Computed values

With PBEsol+DMFT, we obtain for Sr₈RuPt₃ in No. 221 a maximum PM-phase persistent d-shell moment of 0.395 μ_B, a maximum equal-time d-shell moment of 1.263 μ_B and a m*/m_band of 1.209. With PBEsol+DMFT, we obtain for HfPtNiZn in No. 44 a maximum PM-phase persistent d-shell moment of 0.106 μ_B, a maximum equal-time d-shell moment of 0.996 μ_B and a m*/m_band of 1.186. With PBEsol+DMFT, we obtain for PtPdNi2Si2 in P4mm a maximum PM-phase persistent d-shell moment of 0.028 μ_B, a maximum equal-time d-shell moment of 0.952 μ_B and a m*/m_band of 1.085. Calculations on ScFeO₃ in No. 99 with PBEsol+DMFT yield a maximum PM-phase persistent d-shell moment of 4.631 μ_B and a maximum equal-time d-shell moment of 4.665 μ_B. With PBEsol+DMFT, we obtain for Ti₂Rh in No. 139 a maximum PM-phase persistent d-shell moment of 0.000 μ_B, a maximum equal-time d-shell moment of 1.624 μ_B and a m*/m_band of 1.148. With PBEsol+DMFT, we obtain for Ta₃NbN₅ in No. 8 a maximum PM-phase persistent d-shell moment of 0.038 μ_B, a maximum equal-time d-shell moment of 1.562 μ_B and a m*/m_band of 1.024. With PBEsol+DMFT, we obtain for TaNb in Cmme a maximum PM-phase persistent d-shell moment of 0.145 μ_B, a maximum equal-time d-shell moment of 1.742 μ_B and a m*/m_band of 1.064. Calculations on Ba₂CoB₂O₆ in No. 166 ((0001) biaxial strain, ε = +2.4%) with PBEsol+DMFT yield a maximum PM-phase persistent d-shell moment of 2.890 μ_B and a maximum equal-time d-shell moment of 2.909 μ_B. Calculations on Ba2SrMn2O8 in R-3m (+1.5% biaxial strain in the (0001) plane) with PBEsol+DMFT yield a maximum PM-phase persistent d-shell moment of 1.814 μ_B and a maximum equal-time d-shell moment of 2.297 μ_B. With PBEsol+DMFT, we obtain for TiGe in No. 71 a maximum PM-phase persistent d-shell moment of 0.285 μ_B, a maximum equal-time d-shell moment of 1.667 μ_B and a m*/m_band of 1.239. With PBEsol+DMFT, we obtain for TiAl₇ in No. 225 a maximum PM-phase persistent d-shell moment of 0.253 μ_B, a maximum equal-time d-shell moment of 1.706 μ_B and a m*/m_band of 1.097. Calculations on hexagonal perovskite Ba₃LaRu₂O₉ with PBEsol+DMFT yield a maximum PM-phase persistent d-shell moment of 1.344 μ_B and a maximum equal-time d-shell moment of 1.953 μ_B. With PBEsol+DMFT, we obtain for Nb in No. 229 (+0.75% [001] uniaxial strain) a maximum PM-phase persistent d-shell moment of 0.150 μ_B, a maximum equal-time d-shell moment of 1.744 μ_B and a m*/m_band of 1.123. With PBEsol+DMFT, we obtain for BaLuFe₂O₅ in No. 123 a maximum PM-phase persistent d-shell moment of 4.056 μ_B and a maximum equal-time d-shell moment of 4.126 μ_B. Calculations on AgFe₂SbTe₄ in No. 121 with PBEsol+DMFT (remark: not the ground state) yield a maximum PM-phase persistent d-shell moment of 3.803 μ_B and a maximum equal-time d-shell moment of 3.843 μ_B. With PBEsol+DMFT, we obtain for Zr2MoAg in P4/mmm a maximum PM-phase persistent d-shell moment of 0.105 μ_B, a maximum equal-time d-shell moment of 1.710 μ_B and a m*/m_band of 1.035. With PBEsol+DMFT, we obtain for TlRhF6 in R-3 a maximum PM-phase persistent d-shell moment of 0.046 μ_B and a maximum equal-time d-shell moment of 0.813 μ_B. With PBEsol+DMFT, we obtain for a Zn-for-Co substitution (next to 11 Co and 1 Cr) in CrCo₈ in No. 139 (site fraction 1/24) a maximum PM-phase persistent d-shell moment of 1.110 μ_B and a maximum equal-time d-shell moment of 2.502 μ_B. Calculations on Ca2CrP3 in P-1 (-3% biaxial strain in the (001) plane) with PBEsol+DMFT yield a maximum PM-phase persistent d-shell moment of 0.520 μ_B, a maximum equal-time d-shell moment of 2.020 μ_B and a m*/m_band of 1.365. With PBEsol+DMFT, we obtain for Ru6Cd5P in Immm (at 10 GPa) a maximum PM-phase persistent d-shell moment of 0.398 μ_B, a maximum equal-time d-shell moment of 1.551 μ_B and a m*/m_band of 1.359. Calculations on the (110) Mn₂RuSn surface in No. 216 (6.4 Å slab) with PBEsol+DMFT yield a maximum PM-phase persistent d-shell moment of 3.686 μ_B and a maximum equal-time d-shell moment of 3.817 μ_B. With PBEsol+DMFT, we obtain for the (010) FePd₅ surface in No. 65 (17.2 Å slab) a maximum PM-phase persistent d-shell moment of 3.044 μ_B and a maximum equal-time d-shell moment of 3.145 μ_B. With PBEsol+DMFT, we obtain for ZrNiAl-type ScRuSi a maximum PM-phase persistent d-shell moment of 0.037 μ_B, a maximum equal-time d-shell moment of 1.443 μ_B and a m*/m_band of 1.055. Calculations on TiPd₃Zn₄ in No. 123 with PBEsol+DMFT yield a maximum PM-phase persistent d-shell moment of 0.550 μ_B, a maximum equal-time d-shell moment of 1.820 μ_B and a m*/m_band of 1.286.